Calculated properties

Pt₅Pd₂Cr (space group I4/mmm) by DFT-r2SCAN => average net Bader charge per Cr atom 1.22 e, average net Bader charge per Pd atom 0.09 e, average net Bader charge per Pt atom -0.28 e
SnFrTe₃ (space group P-1), (001) facet, film thickness 7.1 Å by DFT-HSE06 => surface electron affinity χ 3.1 eV
Sc₆SbAs₂Se₃ (space group C2/m) by DFT-r2SCAN => abs. cross section per particle volume (small sphere in water, 400–700 nm) 13 μm²/μm³, abs. cross section per particle volume (small sphere in water, 700–1350 nm) 15 μm²/μm³
BaGe₂F₆ (space group C2/c), free carriers (electrons) by HSE06 with spin–orbit coupling => Seebeck coefficient at 900 K and a carrier concentration of 1e+18 cm⁻³ -788 uV/K, Seebeck coefficient at 900 K and a carrier concentration of 1e+19 cm⁻³ -590 uV/K, Seebeck coefficient at 900 K and a carrier concentration of 1e+20 cm⁻³ -392 uV/K, Seebeck coefficient at 900 K and a carrier concentration of 1e+21 cm⁻³ -192 uV/K
Al₆Rh₅Ru (space group Immm) by DFT-r2SCAN => bulk elastic modulus 217 GPa
Ga₉AgY₂ (space group P4/mmm) by DFT-r2SCAN => unscreened Drude plasma frequency ħω_p 5.15 eV, smallest eigenvalue of the unscreened plasma frequency tensor 4.02 eV, energy of the lowest plasmon mode 13.94 eV, LSPR quality factor −ε′/ε″ (λ = 633 nm) 0.46, solar absorptance of an opaque sample 27 %, fraction of daylight transmitted by a 10-nm-thick film 10 %
ZnAg₁₁Sr (space group C2/m) by DFT-r2SCAN => electric field gradient V_zz at Sr 0.28 ×10²¹ V/m², η_Q(Sr) 0.47, abs(C_Q) for Sr 2.06 MHz, highest-frequency Sr NQR line 0.337 MHz, electric field gradient V_zz at Zn -4.80 ×10²¹ V/m², η_Q(Zn) 0.30
MgCu₂Rb₃Cl₉ (space group P-3m1) by DFT-r2SCAN => average volume per atom 24 A^3/atom